First-principles data

Formula & Space group & System & Method & Remark & Result \\
\hline
Im-3m Ta(110) on Pm-3m MgAg(110) & - & - & r2SCAN+rVV10 & - & work per unit area to separate the interface into two free surfaces 3.31 J/m^2; d_min (film–substrate) 2.87 angstrom; contact potential difference (CPD) 0.786 eV \\
Pd2Y6Si & P-62m & - & r²SCAN & - & Y-4d N(EF) per eV per Y atom 0.59; Pd-4d N(EF) per eV per Pd atom 0.089; Si-3p N(EF) per eV per Si atom 0.22 \\
Hg0.745Mg0.255S & F-43m & randomly mixed alloy & r2SCAN+rVV10 & - & V/N 24.7 A^3/atom \\
C11H6ClMnO4S & P-1 & - & r2SCAN+rVV10 & - & net magnetization 0.00 Bohr magnetons per atom \\
UNiBaSe3 & Cmcm & - & r2SCAN+rVV10 & - & E_form -1.57 eV atom⁻¹ \\
Zr4Pd2O & Fd-3m & neutral O vacancy, O-rich & r²SCAN & - & unrelaxed E_form 6.37 eV \\
Cd2AsCl2 & P21/c & self-trapped hole (STH) & r2SCAN+rVV10 & no self-trapped carrier was found & polaron stabilization energy 0.00 eV \\
NaH3O2 & Pbca & nanosheet, 2 layers & HSE06+D3 & - & cleavage energy 0.42 J/m^2 \\
titanite-type CaSi2O5 & C2/c & - & r²SCAN & - & electron Fröhlich coupling constant 1.91; electron polaron stabilization energy 176 meV; conduction-band polaron mass 0.68 m_e; dimensionless Fröhlich hole–phonon coupling constant 4.96; hole-polaron binding energy Eb 484 meV; mean polar LO phonon energy 89 meV \\
Na5HCl4 (11-20) surface & R-3m & 3.9 Å film & r²SCAN & - & surface energy per unit area 0.34 J/m^2 \\
Fm-3m GeTe(111) deposited on Pna21 ZnCl2(100), lattice match 2 & - & - & r2SCAN+rVV10 & - & work per unit area to separate the interface into two free surfaces 0.369 J/m^2; d_min (film–substrate) 2.50 angstrom; interface dipole barrier -1.60 eV \\
Ag5Ba6 & Immm & - & r²SCAN & - & CIE 1976 lightness 60; redness (a*) -1; b* coordinate in CIELAB colour space -22; chroma in the CIE L*a*b* colour space 22 \\
Sn2Au6Ca & P4/mmm & - & r²SCAN & - & electronic density of states at the Fermi level N(EF) 0.29 per eV per atom \\
ThGaInBr6 & P-31c & - & HSE & - & calculated band gap Eg 3.48 eV \\
GaCo6Fe5 & Immm & - & r²SCAN & - & single-crystal elastic constant C44 151 GPa; single-crystal elastic constant C55 80.2 GPa; single-crystal elastic constant C66 152 GPa \\
InPt2Sc & P4/mmm & - & r²SCAN & - & per-atom electron population of the occupied Sc(3d) states 1.8; occupied Sc 3d band center relative to the Fermi level -3.13 eV; per-atom electron population of the occupied Pt(5d) states 9.0; occupied Pt 5d band center relative to the Fermi level -3.73 eV; per-atom electron population of the occupied In(5s) states 1.2; occupied In 5s band center relative to the Fermi level -6.63 eV \\
Sm2Pd2Cd & P4/mbm & - & r2SCAN+rVV10 & - & bulk modulus B 88 GPa \\
AuSbSe & Pca21 & - & strained cells' levels (r2SCAN, without spin-orbit coupling) & - & conduction-band deformation potential 1.6 eV \\
Rh2Ru & Immm & - & GGA-PBEsol & without LO-TO splitting & top zone-centre optical mode 227 cm-1 \\
PaCe3K3S8 & R-3m & - & r2SCAN+rVV10 & - & convex hull distance ΔE_hull 30 meV/atom; atomization energy per atom 5.23 eV atom⁻¹; theoretical density 3.84 g/cc; energy of formation including the spin-orbit interaction -2.080 eV atom⁻¹ \\
Ba3Pt4Al4 & Cmcm & - & r²SCAN & - & average Bader volume of Ba 27.2 Å^3; average Bader volume of Pt 37.1 Å^3; average Bader volume of Al 8.3 Å^3 \\
Na2Ge2S5 & Cmcm & - & r²SCAN & - & average on-site IFC (Na) 18 N/m; average on-site IFC (Ge) 277 N/m; average on-site IFC (S) 137 N/m \\
C2H9N11O8 & C2/c & at 0.5 GPa & rVV10 & doubtful: two programs disagree under rVV10 & hole effective mass mh* harmonically averaged over directions 5.514 m_e \\
GeSiSe3 & P-31m & at 300 K & r2SCAN+rVV10 & - & frequency at 50% cumulative lattice thermal conductivity 34 cm-1; frequency at 90% cumulative lattice thermal conductivity 81 cm-1 \\
AsSe2 & C2 & at 300 K & r2SCAN+rVV10 & - & 50% thermal conductivity accumulation frequency at 100 nm grain size 37 cm-1; 90% thermal conductivity accumulation frequency at 100 nm grain size 105 cm-1 \\
TiRu4Al3 & P4/mmm & - & PET-OMat-S (machine-learned potential) & - & E_form -0.70 eV atom⁻¹ \\
HfAg2Tl2Se4 & C2/m & - & r2SCAN+rVV10 & - & thallium electric field gradient (Vzz) -4.88 ×10²¹ V/m²; quadrupole asymmetry parameter for thallium 0.36; silver electric field gradient (Vzz) -1.93 ×10²¹ V/m²; quadrupole asymmetry parameter for silver 0.25; hafnium electric field gradient (Vzz) 9.46 ×10²¹ V/m²; quadrupole asymmetry parameter for hafnium 0.80 \\
non-crystalline CaZrMgP (atomic ratio Ca:Zr:Mg:P = 59:20:16:5) & - & - & r²SCAN & a learned potential made the glass; the alloy has partly unmixed & specific heat capacity in the harmonic approximation at 500 K 0.519 kJ/(kg K); specific heat capacity in the harmonic approximation at 600 K 0.521 kJ/(kg K) \\
Ru3Se8 & R-3 & - & r²SCAN & - & single-crystal elastic constant C11 174 GPa; single-crystal elastic constant C12 44.0 GPa; single-crystal elastic constant C13 53.1 GPa; single-crystal elastic constant C33 138 GPa; single-crystal elastic constant C44 82.3 GPa; single-crystal elastic constant C14 21.5 GPa \\
CdFr4As2 & R-3m & - & HSE & - & calculated band gap Eg 0.75 eV \\
Sn2BO3Br & P321 & - & AM05 & - & bulk modulus B 33 GPa \\
CuPt2Er & P4/mmm & - & r²SCAN & - & modulus of rigidity 67 GPa; E 177 GPa \\